DFT results

## SiC in Cmc21, No. 36
PET-OMat-S (machine-learned potential) results
volume of the conventional unit cell (24 atoms): 251.7 Å³

## Al4BAs5 in R3m, No. 160
LDA results
volume of the conventional unit cell (hexagonal axes): 616.2 Å³
number of formula units Z: 3

## ZrSe2 in Fm-3m
PET-OMat-S (machine-learned potential) results
volume of the conventional unit cell: 288.2 Å³
number of formula units Z: 4

## Ta2Hf2CN in Cmmm, No. 65
GGA-PBEsol results
volume of the conventional unit cell: 173.6 Å³
number of formula units Z: 2

## diamond (C)
PET-OMAD-S (machine-learned potential) results
volume of the conventional unit cell: 44.91 Å³
number of atoms in the cell: 8

## Pa2Cu in R-3m
optB86b-vdW results
volume of the conventional unit cell (hexagonal axes, 9 atoms): 192.7 Å³

## BiLiPd2 in P4/mmm, No. 123
GGA-PBEsol results
volume of the conventional unit cell: 68.34 Å³
number of atoms in the cell: 4
volume per atom: 17.09 Å³

## anatase-type SnO2
optB88-vdW results
volume of the conventional unit cell (12 atoms): 172.9 Å³

## Cu3AsSe3S in R3m, No. 160
HSE results
volume of the conventional unit cell (hexagonal axes, 24 atoms): 498.2 Å³

## sinoite (Si2N2O)
PET-MAD-S 1.6 (machine-learned potential) results
volume of the conventional unit cell (Z = 4): 238.1 Å³

## Zn2Rh2Ca in P4/mbm, No. 127
r²SCAN results
volume of the conventional unit cell: 158.6 Å³
number of atoms in the cell: 10
volume per atom: 15.86 Å³

## GaSb3As4 in R3m, No. 160
PET-OMat-S (machine-learned potential) results
volume of the conventional unit cell (hexagonal axes, Z = 3): 818.1 Å³